We ran DFT-r2SCAN on Sr<sub>2</sub>ZnSiS<sub>5</sub> (P4/nmm) and found that its ΔH<sub>f</sub> is -1.41 eV per atom. We ran DFT-r2SCAN on LuScIn (P4/nmm) and found that its ΔH<sub>f</sub> is -0.40 eV per atom. When WCo4Al3 (I4/mmm) is calculated with DFT-HSE06, the ΔH<sub>f</sub> is -0.38 eV per atom. When Ba<sub>2</sub>PtIn<sub>2</sub> (C2/m) is calculated with DFT-r2SCAN, the ΔH<sub>f</sub> is -0.70 eV per atom. We ran DFT-r2SCAN on Ti2Ni (I4/mmm) and found that its ΔH<sub>f</sub> is -0.28 eV per atom. Experimentally, Ti2Ni (Fd-3m) has a formation enthalpy of -20 kcal/mol (298 K). We ran DFT-r2SCAN on Mn<sub>2</sub>NH (I-42d) and found that its ΔH<sub>f</sub> is -0.29 eV per atom. When Mg2Al3GaO8 (R-3m) is calculated with SevenNet-l3i5 (machine-learned potential), the ΔH<sub>f</sub> is -2.76 eV per atom. We ran DFT-PBEsol on PaVO<sub>5</sub> (Pbcm) and found that its ΔH<sub>f</sub> is -3.00 eV per atom.